[r²SCAN with HSE06 band edges] Al2CS (space group P-4m2), Er on Al's site, in the growth that favours it most: formation energy (EF = Eg/2) = 2.61 eV
[r2SCAN] orthorhombic YNb6Sn6 (space group Immm): N_4d(EF) of Y in states/(eV·Y atom) = 0.11, N_4d(EF) of Nb in states/(eV·Nb atom) = 0.35, N_5s(EF) of Sn in states/(eV·Sn atom) = 0.018, N_5p(EF) of Sn in states/(eV·Sn atom) = 0.13
[r2SCAN] tetragonal ZrPd4Zn2Ga (space group P4/mmm): DOS(EF) = 0.45 per eV per atom
[r2SCAN] ThCr2Si2-type HoIr2Si2(103), Ir-terminated, with Si beneath: surface energy σ = 1.9 J/m²
[HSE06] 2H-molybdenum disulfide, pair made of S-site Cl and S-site P: total magnetic moment in charge state 0 = 0 Bohr magnetons, total magnetic moment in charge state -1 = 1 Bohr magnetons
[r2SCAN] monoclinic CeAu2Ge2 (space group C2/m): average Bader volume of Ce = 21.7 Å3, average Bader volume of Au = 22.5 Å3, average Bader volume of Ge = 18.3 Å3
[r2SCAN] Ti3NbFe (space group C2/m): 3d orbital population per Ti atom (occupied states) = 2.9, Ti 3d-band center vs. EF (occupied states) = -1.42 eV, 4d orbital population per Nb atom (occupied states) = 4.4, Nb 4d-band center vs. EF (occupied states) = -1.78 eV, 3d orbital population per Fe atom (occupied states) = 6.9, Fe 3d-band center vs. EF (occupied states) = -2.22 eV
[r²SCAN+rVV10] hexagonal Ba3Sr3Sb4As2 (space group P-62m): 4s orbital population per As atom (occupied states) = 1.8, normalized first moment of the occupied As 4s projected density of states about the VBM = -9.92 eV, 4p orbital population per As atom (occupied states) = 4.5, normalized first moment of the occupied As 4p projected density of states about the VBM = -1.87 eV
[r²SCAN with HSE06 band edges] stannite-type CuZn2InSe4: p-type pinning level above the valence band edge = 0.28 eV, n-type doping limit below the CBM = 0.17 eV
[r²SCAN+rVV10] PtS2/MoO3 van der Waals heterostructure (remark: unreliable, as it has next to no gap): areal binding energy = 9.33 meV/Å^2
[r²SCAN+rVV10] triclinic VN3S2Br2 (space group P-1): average Bader volume of V = 8.3 Å3, average Bader volume of N = 15.2 Å3, average Bader volume of S = 19.0 Å3, average Bader volume of Br = 34.2 Å3
[HSE06] tetragonal La8SiGe5 (space group I-4), Ge-site Pb (site 2 of 2), on 1 of 10 sublattice sites: near-Fermi-level density of states (DOS, window half-width ≈ 0.4 eV) = 0.293 states/eV per atom